First-principles data

Cu3NiPt3Sn (Amm2, no. 38)
functional: PBEsol+DMFT
electronic specific heat coefficient: 13.600 mJ/(mol K²)

Pd7SnSb2Te2 (I4/mmm)
functional: r2SCAN meta-GGA
ΔE_hull: 36 meV atom⁻¹
cohesive energy (E_coh): 3.87 eV atom⁻¹
DOS at the Fermi level: 0.36 per eV per atom
γ_band: 10.1 mJ/(mol K²)
density ρ: 9.15 g/cc
SOC-corrected formation energy: -0.399 eV atom⁻¹

a-Zr61Si39
functional: r2SCAN meta-GGA
remark: a learned potential made the glass
DOS at the Fermi level: 0.64 per eV per atom
noninteracting Sommerfeld coefficient: 1.8 ×10⁻⁴ k_B/K per atom

Fe2O4Pb (Pnma, no. 62)
functional: a learned potential, harmonic, at constant volume, without any electrons' part, on a structure that the potential relaxed and DFT didn't
MLIP harmonic CV(298 K): 144.2 J/(mol K)

matlockite-type BaBrF (P4/nmm, no. 129)
functional: r²SCAN+rVV10
heat capacity Cv at 50 K: 30.0 J/(mol K)
heat capacity Cv at 100 K: 53.1 J/(mol K)
heat capacity Cv at 200 K: 67.8 J/(mol K)
heat capacity Cv at 298 K: 71.4 J/(mol K)
heat capacity Cv at 600 K: 73.8 J/(mol K)
heat capacity Cv at 1000 K: 74.4 J/(mol K)

D022 Al3V (I4/mmm, no. 139)
functional: r2SCAN meta-GGA
isobaric heat capacity at 300 K: 86.8 J/(mol K)
gravimetric heat capacity (T = 300 K): 0.657 kJ/(kg K)
electronic part of the specific heat: 0.4 J/(mol K)

C2H3KS3 (P21/c, no. 14)
functional: r²SCAN+rVV10
heat capacity Cv at 50 K: 51.3 J/(mol K)
heat capacity Cv at 100 K: 83.7 J/(mol K)
heat capacity Cv at 200 K: 113.4 J/(mol K)
heat capacity Cv at 298 K: 133.2 J/(mol K)
heat capacity Cv at 600 K: 169.2 J/(mol K)
heat capacity Cv at 1000 K: 191.7 J/(mol K)

Sc4NSe3 (Cmmm)
functional: r2SCAN meta-GGA
ΔE_hull: 119 meV atom⁻¹
cohesive energy (E_coh): 5.36 eV atom⁻¹
DOS at the Fermi level: 0.43 per eV per atom
γ_band: 8.08 mJ/(mol K²)
density ρ: 4.95 g/cc

Cr2P2Sr (I4/mmm, no. 139)
functional: r2SCAN meta-GGA
heat capacity Cv at 50 K: 28.0 J/(mol K)
heat capacity Cv at 100 K: 65.5 J/(mol K)
heat capacity Cv at 200 K: 101.0 J/(mol K)
heat capacity Cv at 298 K: 113.0 J/(mol K)
heat capacity Cv at 600 K: 121.5 J/(mol K)
heat capacity Cv at 1000 K: 123.5 J/(mol K)

In6Pd5Pt (Cmmm, no. 65)
functional: r2SCAN meta-GGA
ΔE_hull: 31 meV atom⁻¹
cohesive energy (E_coh): 3.94 eV atom⁻¹
DOS at the Fermi level: 0.29 per eV per atom
γ_band: 8.2 mJ/(mol K²)
density ρ: 11.2 g/cc
SOC-corrected formation energy: -0.548 eV atom⁻¹

non-crystalline 47.2Al2O3-42.5ZnO-10.2P2O5 (mol%)
functional: r²SCAN+rVV10
remark: a learned potential made the glass
vibrational entropy at 300 K: 1.91 k_B per atom
zero-point energy (ZPE): 87.3 meV atom⁻¹

STeTi (R-3m, no. 166)
functional: PBEsol+DMFT
electronic specific heat coefficient: 3.171 mJ/(mol K²)

NbRu (Pmma, no. 51)
functional: r2SCAN meta-GGA
ΔE_hull: 18 meV atom⁻¹
cohesive energy (E_coh): 6.66 eV atom⁻¹
DOS at the Fermi level: 0.36 per eV per atom
γ_band: 1.70 mJ/(mol K²)
density ρ: 10.2 g/cc

RuIr3 (Pmmm)
functional: PBEsol+DMFT
electronic specific heat coefficient: 8.964 mJ/(mol K²)

La2AlSi (P21/m)
functional: r2SCAN meta-GGA
ΔE_hull: 0.0 meV atom⁻¹
cohesive energy (E_coh): 4.69 eV atom⁻¹
DOS at the Fermi level: 0.41 per eV per atom
γ_band: 3.92 mJ/(mol K²)
density ρ: 4.96 g/cc

AgPd15Sn4 (P4/mmm, no. 123)
functional: r2SCAN meta-GGA
ΔE_hull: 19 meV atom⁻¹
cohesive energy (E_coh): 4.27 eV atom⁻¹
DOS at the Fermi level: 0.59 per eV per atom
γ_band: 27.8 mJ/(mol K²)
density ρ: 11.37 g/cc
SOC-corrected formation energy: -0.390 eV atom⁻¹

BaCa4Mg2 (Cmmm, no. 65)
functional: r2SCAN meta-GGA
ΔE_hull: 94 meV atom⁻¹
cohesive energy (E_coh): 1.93 eV atom⁻¹
DOS at the Fermi level: 1.11 per eV per atom
γ_band: 18.27 mJ/(mol K²)
density ρ: 1.95 g/cc

BSeV (R-3m, no. 166)
functional: PBEsol+DMFT
electronic specific heat coefficient: 3.657 mJ/(mol K²)

BaNi(SO4)2 (C2/m)
functional: r²SCAN+U
heat capacity Cv at 50 K: 44 J/(mol K)
heat capacity Cv at 100 K: 97 J/(mol K)
heat capacity Cv at 200 K: 158 J/(mol K)
heat capacity Cv at 298 K: 198 J/(mol K)
heat capacity Cv at 600 K: 258 J/(mol K)
heat capacity Cv at 1000 K: 282 J/(mol K)

Sr2ZnCoO2Se2 (P3m1)
functional: r2SCAN meta-GGA
heat capacity Cv at 50 K: 56.0 J/(mol K)
heat capacity Cv at 100 K: 114.4 J/(mol K)
heat capacity Cv at 200 K: 162.4 J/(mol K)
heat capacity Cv at 298 K: 180.0 J/(mol K)
heat capacity Cv at 600 K: 193.6 J/(mol K)
heat capacity Cv at 1000 K: 197.6 J/(mol K)

S5Sc6Se (C2/m, no. 12)
functional: r2SCAN meta-GGA
ΔE_hull: 31 meV atom⁻¹
cohesive energy (E_coh): 5.51 eV atom⁻¹
DOS at the Fermi level: 0.47 per eV per atom
γ_band: 13.2 mJ/(mol K²)
density ρ: 3.88 g/cc

Rb3TlIn2O6 (C2/m)
functional: r2SCAN meta-GGA
heat capacity Cv at 50 K: 71 J/(mol K)
heat capacity Cv at 100 K: 144 J/(mol K)
heat capacity Cv at 200 K: 228 J/(mol K)
heat capacity Cv at 298 K: 262 J/(mol K)
heat capacity Cv at 600 K: 289 J/(mol K)
heat capacity Cv at 1000 K: 295 J/(mol K)

Sr2NiIr3Sn4 (P-4m2)
functional: r2SCAN meta-GGA
ΔE_hull: 30 meV atom⁻¹
cohesive energy (E_coh): 4.74 eV atom⁻¹
DOS at the Fermi level: 0.68 per eV per atom
γ_band: 16.0 mJ/(mol K²)
density ρ: 9.65 g/cc
SOC-corrected formation energy: -0.462 eV atom⁻¹

Ni3PtSi8 (Pm-3m, no. 221)
functional: PET-OMAD-S (machine-learned potential)
orientation-averaged linear thermal expansion coefficient αL(300 K): 10.24 10⁻⁶/K
Grüneisen constant γ at 300 K: 1.766
Cp at 300 K: 264.8 J/(mol K)
standard entropy at 298.15 K: 280.1 J/(mol K)

K2NiF4-type Ca2O4Si
functional: r2SCAN meta-GGA
phonon contribution to the entropy (T = 50 K): 2.1 J/(mol K)
phonon contribution to the entropy (T = 100 K): 16.8 J/(mol K)
phonon contribution to the entropy (T = 200 K): 63.0 J/(mol K)
phonon contribution to the entropy (T = 298 K): 107.8 J/(mol K)
phonon contribution to the entropy (T = 600 K): 209.3 J/(mol K)
phonon contribution to the entropy (T = 1000 K): 294.0 J/(mol K)
expt.: Ca2O4Si (phase not stated): standard entropy 120.5 J/(mol K) (298 K)

PtRhTa (P63/mmc, no. 194), on the lattice of TaRhCo
functional: PBEsol+DMFT
electronic specific heat coefficient: 3.513 mJ/(mol K²)

ScZrS3 (P-6c2)
functional: r2SCAN meta-GGA
ΔE_hull: 83 meV atom⁻¹
cohesive energy (E_coh): 5.67 eV atom⁻¹
DOS at the Fermi level: 0.22 per eV per atom
γ_band: 2.60 mJ/(mol K²)
density ρ: 3.51 g/cc

InTi (P4/mmm, no. 123)
functional: PET-OMAD-S (machine-learned potential)
min. optical phonon freq. at Γ (imag. as negative): 168.4 cm^-1
orientation-averaged linear thermal expansion coefficient αL(300 K): 8.394 10⁻⁶/K
Grüneisen constant γ at 300 K: 1.153
Cp at 300 K: 47.76 J/(mol K)
standard entropy at 298.15 K: 67.52 J/(mol K)

Ca2Ga3Pt4Zn (P-4m2, no. 115)
functional: r2SCAN meta-GGA
ΔE_hull: 0.0 meV atom⁻¹
cohesive energy (E_coh): 4.61 eV atom⁻¹
DOS at the Fermi level: 0.35 per eV per atom
γ_band: 8.3 mJ/(mol K²)
density ρ: 10.21 g/cc
SOC-corrected formation energy: -0.902 eV atom⁻¹

CuS3Ta (Pnma, no. 62)
functional: r2SCAN meta-GGA
phonon contribution to the entropy (T = 50 K): 14.5 J/(mol K)
phonon contribution to the entropy (T = 100 K): 44.0 J/(mol K)
phonon contribution to the entropy (T = 200 K): 100.0 J/(mol K)
phonon contribution to the entropy (T = 298 K): 142.0 J/(mol K)
phonon contribution to the entropy (T = 600 K): 224.0 J/(mol K)
phonon contribution to the entropy (T = 1000 K): 286.5 J/(mol K)

AgGa3Sc3 (C2/m, no. 12)
functional: r2SCAN meta-GGA
ΔE_hull: 28 meV atom⁻¹
cohesive energy (E_coh): 3.92 eV atom⁻¹
DOS at the Fermi level: 0.66 per eV per atom
γ_band: 10.92 mJ/(mol K²)
density ρ: 5.52 g/cc

Fe3Zn4 (I4/mmm, no. 139)
functional: r2SCAN meta-GGA
ΔE_hull: 30 meV atom⁻¹
cohesive energy (E_coh): 2.84 eV atom⁻¹
DOS at the Fermi level: 0.33 per eV per atom
γ_band: 5.39 mJ/(mol K²)
density ρ: 7.89 g/cc